Simulation summary

Calculations on orthorhombic Li₈O₂BrCl₃ (No. 38) with DFT (r2SCAN) yield an average volume per atom of 14 Å³/atom.

Calculations on triclinic CaNbO₃ (No. 2) with DFT (r2SCAN) yield a Bader partial charge averaged over Ca sites of 1.58 e, a Bader partial charge averaged over Nb sites of 2.39 e and a Bader partial charge averaged over O sites of -1.32 e.

Calculations on monoclinic Ca₃Au₇Si₄ (No. 12) with DFT (r2SCAN) yield a worst-axis resistivity scaling figure of merit ρ0 × λ of 40.4 ×10⁻¹⁶ Ω m².

Calculations on trigonal SrHfSb₂O₈ (No. 147) (on the lattice of SrHfP2O8) with DFT (LDA) yield a conduction-band effective mass of 0.40 m_0.

Calculations on rhombohedral Cu₃TaTeS₃ (No. 160) with DFT (r2SCAN) yield an ordinary index of refraction no (E ⊥ c) of 2.542 and an index of refraction for c-polarized light of 2.579.

Calculations on BiInWO6 (P-31c) with r2SCAN shifted to the HSE06 gap yield a calculated optical absorption onset relative to Eg of 0.86 eV, a direct absorption onset at α = 10 μm⁻¹ of 3.52 eV, a direct optical absorption coefficient α at λ = 589 nm of 0.00 per μm and a η_max of an ideal 0.5 μm thick solar cell (direct transitions only) of 3.2 %.

With HSE06 + SOC, we obtain for holes in rock-salt SnSe (Fm-3m) a maximum S²σ/τ at 300 K for abs(S) ≥ 100 μV/K of 17 ×10¹⁰ W/(m K² s) and a maximum S²σ/τ at 600 K for abs(S) ≥ 100 μV/K of 46 ×10¹⁰ W/(m K² s).

With r2SCAN+rVV10, we obtain for a-Al₂₅.₅Nb₈.₈La₂.₂O₆₃.₅ (remark: a learned potential made the glass) a harmonic specific heat at 100 K of 0.202 kJ/(kg K), a harmonic specific heat at 150 K of 0.332 kJ/(kg K), a harmonic specific heat at 200 K of 0.442 kJ/(kg K), a harmonic specific heat at 250 K of 0.531 kJ/(kg K), a harmonic specific heat at 300 K of 0.600 kJ/(kg K) and a harmonic specific heat at 400 K of 0.694 kJ/(kg K).